Computed values

S8 Ti4 Zr1 (R-3m) was studied in DFT (r2SCAN) (remark: metallic, and in good metals electrons carry most of the heat), where its bulk over shear modulus equals 1.45, its longitudinal sound speed equals 6.32 km/s, its transverse sound speed equals 3.79 km/s, its mean sound speed equals 4.19 km/s, its Debye temperature equals 469 K and its minimum lattice thermal conductivity equals 1.1 W/(m K). Within r2SCAN+rVV10, FrLiMgTe2 (I-4m2) is found to have a volume of 33.9 Å³ per atom. The 99Ru Mössbauer parameters of Co1 Hf1 Ru1 Sc1 (F-43m) was studied in DFT (r2SCAN), where its isomer shift against Ru metal (Ru) equals 0.13 mm/s, its quadrupole coupling (Ru) equals -0.09 mm/s, its field gradient Vzz (Ru) equals -1.20 ×10²¹ V/m² and its field gradient's asymmetry (Ru) equals 0.00. Sc1 Si1 W1 (P-62m) was studied in DFT (LDA), where its net moment equals 0.00 μB per atom. Within DFT (r2SCAN), Ga1 Ir1 Sn1 Sr1 (R3m) is found to have an energy of formation of -0.57 eV per atom. As1 Bi4 Ga1 In4 (Imm2) was studied in DFT-PBEsol, where its elastic Debye temperature equals 154.3 K. Within DFT-PBEsol, Co1 Ir5 (Cmmm) is found to have a lattice constant a of 3.784 Å, a lattice constant b of 11.34 Å, a lattice constant c of 3.771 Å, a density of 20.94 g/cm³ and a mean distance to the nearest neighbour of 2.651 Å. Within DFT (r2SCAN), the Cl_O defect (site 2 of 5) in Mg1 O5 Zn4 (R3m) (1 in 20) (remark: doubtful) is found to have a substitution energy of 2.76 eV. Within r2SCAN shifted to the HSE06 gap + spin-orbit coupling, KPbBiSe3 (P21/m) is found to have a computed onset above band gap of 0.25 eV, an onset of direct absorption at 10 per μm of 1.61 eV, a direct absorption at 589 nm of 24 per μm and an efficiency of an ideal solar cell 0.5 μm thick by direct absorption of 23.5 %. Within DFT (r2SCAN), Ca2 N3 Ru1 (Cmce) is found to have a states at the Fermi level of 0.44 per eV per atom. Cu2 Pd4 Pt5 (C2/m) was studied in DFT (r2SCAN), where its states at the Fermi level per eV per atom of its element (Pd 4d) equals 1.17, its states at the Fermi level per eV per atom of its element (Pt 5d) equals 1.33 and its states at the Fermi level per eV per atom of its element (Cu 3d) equals 0.34. Within DFT (r2SCAN), Mn1 Si1 Ta1 (Pnma) is found to have a site moments (Ta) of -0.13 μB, a site moments (Mn) of 2.24 μB and a site moments (Si) of -0.05 μB. Cs2NaScCl6 double perovskite (+2% biaxial strain in the (001) plane) was studied in rSCAN (remark: doubtful: the result may have an error that comes from the set-up or the analysis), where its mean electron mass equals 3.60 electron masses. Co5 Ga4 Mn1 (P4/mmm) was studied in DFT (r2SCAN), where its energy of formation equals -0.20 eV per atom. Sr3B6O11F2 (P21) was studied in DFT (r2SCAN), where its bulk over shear modulus equals 1.88, its longitudinal sound speed equals 6.52 km/s, its transverse sound speed equals 3.63 km/s, its mean sound speed equals 4.05 km/s, its Debye temperature equals 541 K and its minimum lattice thermal conductivity equals 1.5 W/(m K). Al1 Y1 (Cmcm) was studied in DFT (r2SCAN), where its mean phonon frequency (Y) equals 117 cm-1 and its mean phonon frequency (Al) equals 236 cm-1.